First-principles data

α-SnSe [Pnma, No. 62]; r2SCAN+rVV10; elastic constant C33 34.7 GPa; elastic constant C44 35.8 GPa; elastic constant C66 18.7 GPa
CaMgSn6 [P4/mmm, No. 123]; r²SCAN; formation energy -0.12 eV/atom
Ce2Sc2Si2O [I4/mmm, No. 139]; r²SCAN; magnetisation 0.29 T
P63/mmc Ti2AlN(10-10) on F-43m LuNiSb(110); r2SCAN+rVV10 with HSE06 band edges (remark: this method failed a lab check: a barrier's change between two metals on one substrate); electron barrier 0.31 eV; hole barrier 0.03 eV
Rb3Cd4F12 [Im-3m]; r²SCAN; plasma frequency 1.81 eV; rms Fermi velocity 2.63 ×10⁵ m/s; resistivity times mean free path 39.9 ×10⁻¹⁶ Ω m²
Ir2S3 [Pbcn, No. 60], vacant iridium site (VIr); r2SCAN with HSE06 band edges (remark: further charges may be stable); unpaired electrons (charge -2) 1; unpaired electrons (charge -3) 0.00
SiSn [Cm], Sb substituting for Sn (site 5 of 5), 1 in 15; PET-OMat-S (machine-learned potential); substitution energy 0.44 eV
MnAs4 [C2/m, No. 12]; r²SCAN; mean Bader basin volume (Mn) 12.5 Å³; mean Bader basin volume (As) 23.8 Å³
Y4GeO8 [Pnma, No. 62], interstitial yttrium (Y_i), in the growth environment that most promotes this defect; r2SCAN with HSE06 band edges (remark: further charges may be stable); formation energy with Fermi level in mid gap 4.39 eV
SrNbF7 [P2_1/m, No. 11]; r²SCAN; mean phonon frequency (Sr) 125 cm-1; mean phonon frequency (Nb) 294 cm-1; mean phonon frequency (F) 314 cm-1
Cr3C [Immm, No. 71]; HSE; density of states within about 0.2 eV of the Fermi level 0.583 states/eV per atom; mean Fermi velocity 4.428 10⁵ m/s
Ca2Mg2As2O [I4/mmm, No. 139], p-type conduction; HSE06+SOC; Seebeck coefficient at 300 K (doping 1e+18 per cm³) 518 μV/K; Seebeck coefficient at 300 K (doping 1e+19 per cm³) 323 μV/K; Seebeck coefficient at 300 K (doping 1e+20 per cm³) 145 μV/K; Seebeck coefficient at 300 K (doping 1e+21 per cm³) 64 μV/K
BaPmAgTe3 [Cmcm]; r2SCAN+rVV10; field gradient Vzz (Ag) 1.52 ×10²¹ V/m²; field gradient's asymmetry (Ag) 0.76; field gradient Vzz (Ba) -2.98 ×10²¹ V/m²; field gradient's asymmetry (Ba) 0.06; quadrupole coupling size (Ba) 17.0 MHz; highest NQR line (Ba) 8.52 MHz
NbV6W2 [P-1, No. 2]; r²SCAN; states at Fermi level with spin-orbit coupling 1.04 per eV per atom; cohesive energy with spin-orbit coupling 5.49 eV/atom
Sr2Pd3AgGa4 [P-4m2, No. 115]; r²SCAN; width of hyperbolic range 0.00 eV; mean interband ε2 from 800 to 2500 nm 43
InGaPAs [P3m1, No. 156], biaxially strained by -0.8% in the (10-10) plane; PET-OMAD-S (machine-learned potential); energy relative to the unstrained cell 1.185 meV/atom; mean in-plane stress, positive in tension -0.997 GPa
quartz-type BAsO4; r2SCAN shifted to the HSE06 gap; refractive index at long wavelengths 1.72; electronic permittivity 2.97; refractive index at 589 nm 1.74; birefringence at long wavelengths 0.031; birefringence at 589 nm 0.033; Abbe number 66 [expt.: BAsO4 (tetragonal, I-4): refractive index 1.68 (at 589 nm)]
KPaVO4 [Imma]; HSE; sizes of the largest moments within atomic spheres (V) 2.24 μB
Th2Co17 [R-3m, No. 166]; r²SCAN; nearest neighbours (Co–Co) 2.31 Å; nearest neighbours (Th–Co) 3.01 Å
MnPd7Sb2As2 [I4/mmm, No. 139]; r2SCAN+SOC; spin magnetisation 0.22 T
TiAg4 [I4/m, No. 87], (310) slab; r²SCAN; surface energy 1.35 J/m2
LaGaTcO5 [Pbam, No. 55]; r²SCAN; largest atomic moment 1.19 μB; magnetisation 0.00 T; lead of parallel spins over the best other order -216 meV per magnetic atom
diamond (C), lattice vacancy paired with hydrogen at an interstitial site (Va_C–H_i); r²SCAN; binding energy (positive if they attract) (v_C(0) + H_i(+1) → v_C–H_i(+1)) 5.13 eV; binding energy (positive if they attract) (v_C(0) + H_i(0) → v_C–H_i(0)) 5.89 eV; binding energy (positive if they attract) (v_C(-1) + H_i(0) → v_C–H_i(-1)) 5.79 eV; binding energy (positive if they attract) (v_C(-1) + H_i(-1) → v_C–H_i(-2)) 5.27 eV
Tl2AsBi [I-42d, No. 122], biaxially strained by +1.2% in the (110) plane; GGA-PBEsol; volume 35.4 Å³/atom
ScInN2 [P2/m, No. 10]; DD-r2SCANH; calculated band gap 2.69 eV
rock-salt TbTe; r2SCAN+rVV10; states at the Fermi level per eV per atom of its element (Tb 5d) 0.88; states at the Fermi level per eV per atom of its element (Te 5s) 0.010; states at the Fermi level per eV per atom of its element (Te 5p) 0.082
K2YPuS4 [P2/m, No. 10]; r2SCAN+rVV10; site moments (Pu) 4.72 μB
YTiZn4 [F-43m]; r²SCAN; colour CIELAB (L*) 75; colour CIELAB (a*) -2; colour CIELAB (b*) 6; colour CIELAB (C*) 6
NiMn4O8 [C2/m], (20-1) surface, ending in half a plane of Ni over 2 O; r2SCAN+U; surface energy 0.83 J/m2
SrRhGe3 [I4mm]; r²SCAN; wavelength (dip in reflectance) 500 nm; reflectance (dip in reflectance) 41 %
1T-PtS2 [P-3m1]; HSE; calculated band gap 0.79 eV [expt.: band gap 0.95 eV (layer-type structure)]
WMo2Te6 [P3m1, No. 156]; r2SCAN+rVV10; hole mass (in the ab plane) 0.60 m_e; hole mass (along c) 21 m_e